Calculated properties

| Formula | Space group | Functional | Result |
|---|---|---|---|
| CsBrF$_2$ | P6$_3$/mmc | LDA | conventional cell volume (8 atoms) 221.8 Å³ |
| BaInGeH | P3m1 | HSE | unit cell volume (Z = 1) 95.36 Å³ |
| Li3Mg22ZrGe13 | R3 | r²SCAN | volume of the unit cell (hexagonal axes) 2499 Å³; number of atoms in the cell 117 |
| W$_2$Se$_3$S | R3m | rev-vdW-DF2 | volume of the conventional unit cell (hexagonal axes) 720.0 Å³; number of formula units Z 6 |
| Zn$_2$MnTaO$_6$ | P1 | r²SCAN+U | volume of the unit cell 107.4 Å³; number of formula units Z 1 |
| Ga2Al2Se3S | P3m1 | PET-OMAD-S+D3(BJ) (machine-learned potential) | volume of the unit cell 357.9 Å³; number of atoms in the cell 16; volume per atom 22.37 Å³ |
| Mn$_{18}$Al$_{24}$Pb$_5$ | P4/mmm | r²SCAN | unit cell volume 749.6 Å³; number of atoms in the cell 47; volume per atom 15.95 Å³ |
| Sr$_5$CaMg$_2$Ag$_4$ | I4/mmm | HSE | conventional cell volume 775.4 Å³; number of formula units Z 2 |
| Pd(SeO3)2 | P21/c | r²SCAN+rVV10 | unit cell volume (18 atoms) 241.4 Å³; volume per atom 13.41 Å³ |
| WO$_3$ | P6mm | HSE | volume of the conventional unit cell 341.0 Å³; number of formula units Z 6; volume per atom 14.21 Å³ |
| ZnAlPSe | R3m | GGA-PBEsol | cell volume V (hexagonal axes, Z = 3) 255.2 Å³ |
| KTP-type RbTiO(PO$_4$) | - | HSE | unit cell volume (64 atoms) 894.1 Å³ |
| Tl$_3$VS$_4$ | I$\bar{4}$3m | PBE+U | unit cell volume 454.6 Å³; number of atoms in the cell 16 |
| chalcopyrite AgAlS2 | I-42d | GGA-PBEsol | unit cell volume 331.8 Å³; number of formula units Z 4; volume per atom 20.74 Å³ |
| ordered MgS$_{0.5}$Se$_{0.5}$ | P3m1 | vdW-DF-C09 | volume of the conventional unit cell 399.2 Å³; number of atoms in the cell 16 |
| C2H6Ag2N12 | C2/c | r²SCAN+rVV10 | unit cell volume (88 atoms) 887.0 Å³ |